First-principles data

Within CCSD(T) embedded in RPA+, Li migration by the interstitial mechanism in ZrO2 (monoclinic, charge +1) (remark: this method missed its lab check) is found to have an activation energy for migration in the (1 0 0) plane of 1.17 eV. Pd migration by the interstitial mechanism in BaPd2InGa in P4/nmm (path: the easiest) was studied in r2SCAN on a learned potential's paths, where its activation barrier for hopping equals 0.43 eV. Within HSE06 on a learned potential's paths, migration of the yttrium vacancy in rock-salt yttrium(III) nitride in #225 (ion charge: 3, path: the easiest) is found to have an activation barrier for hopping of 3.00 eV. Zinc-vacancy-assisted migration of zinc-site calcium in wurtzite zinc monoxide (doubly negative) was studied in HSE (remark: this method missed its lab check), where its activation energy for migration in the (0 0 1) plane equals 1.22 eV. Within HSE, cobalt interstitial migration in diamond-cubic carbon in #227 (singly positive, unpaired electrons: 2) is found to have a migration barrier in all three dimensions of 0.97 eV. Arsenic interstitial migration in bixbyite diindium trioxide (triply positive) was studied in RPA+ on HSE06's orbitals (remark: this method missed its lab check), where its migration energy for three-dimensional diffusion equals 1.63 eV. Within RPA+ on r2SCAN's orbitals, arsenic-vacancy-assisted migration of arsenic-site sulfur in zinc-blende aluminium arsenide (doubly negative) (remark: this method missed its lab check) is found to have a migration energy for three-dimensional diffusion of 2.86 eV. Within r²SCAN, boron interstitial migration in polar orthorhombic hafnium(IV) oxide in #29 (singly negative) is found to have a [1 0 0] migration barrier of 1.21 eV, an upper limit of the migration energy within the (0 1 0) plane of 1.71 eV and an upper limit on E_mig for 3D diffusion of 2.22 eV. Within RPA+ on r2SCAN's orbitals, chlorine interstitial migration in bixbyite yttrium sesquioxide (singly negative) (remark: this method missed its lab check) is found to have a migration energy for three-dimensional diffusion of 2.02 eV.